AlAu3 (Pmmn) by G₀W₀@r2SCAN -> G0W0 quasiparticle lifetime of electrons 2 eV above the Fermi level 20.2 fs, mean free path for inelastic scattering of 2 eV electrons at the G0W0 level 18.8 nm, mean free path for inelastic scattering of 5 eV electrons at the G0W0 level 3.8 nm, inelastic lifetime τ of 2 eV holes in the G0W0 approximation 16.5 fs, inelastic mean free path (IMFP) of 2 eV holes from G₀W₀ 13.7 nm
cubic CZr by G₀W₀@r2SCAN -> G0W0 quasiparticle lifetime of electrons 2 eV above the Fermi level 14.4 fs, mean free path for inelastic scattering of 2 eV electrons at the G0W0 level 13.9 nm, mean free path for inelastic scattering of 5 eV electrons at the G0W0 level 2.3 nm, inelastic lifetime τ of 2 eV holes in the G0W0 approximation 12.0 fs, inelastic mean free path (IMFP) of 2 eV holes from G₀W₀ 5.2 nm
rock-salt ZrN (Fm-3m) by G₀W₀@r2SCAN -> G0W0 quasiparticle lifetime of electrons 2 eV above the Fermi level 7.7 fs, mean free path for inelastic scattering of 2 eV electrons at the G0W0 level 7.2 nm, mean free path for inelastic scattering of 5 eV electrons at the G0W0 level 1.6 nm, inelastic lifetime τ of 2 eV holes in the G0W0 approximation 6.2 fs, inelastic mean free path (IMFP) of 2 eV holes from G₀W₀ 5.7 nm
ScVB4 (P6/mmm) by G₀W₀@r2SCAN -> G0W0 quasiparticle lifetime of electrons 2 eV above the Fermi level 6.2 fs, mean free path for inelastic scattering of 2 eV electrons at the G0W0 level 1.9 nm, mean free path for inelastic scattering of 5 eV electrons at the G0W0 level 0.8 nm, inelastic lifetime τ of 2 eV holes in the G0W0 approximation 10.4 fs, inelastic mean free path (IMFP) of 2 eV holes from G₀W₀ 5.6 nm